First-principles data

PBEsol gives Ca5MgTe5S (Cm) (-1.5% biaxial strain in the (100) plane) a volume of 28.4 Å³ per atom. HSE06+SOC gives electrons in SrZn(CN2)2 (Cmcm) a highest power factor over relaxation time (300 K) of 5.3 ×10¹⁰ W/(m K² s), a highest power factor over relaxation time (600 K) of 13 ×10¹⁰ W/(m K² s) and a highest power factor over relaxation time (900 K) of 22 ×10¹⁰ W/(m K² s).